Task: estimate the r2SCAN result for In5AlSb6 (P3m1).
Answer: formation enthalpy -0.22 eV per atom

Task: estimate the r2SCAN result for CuGaCr4S8 (F-43m).
Answer: formation enthalpy -0.99 eV per atom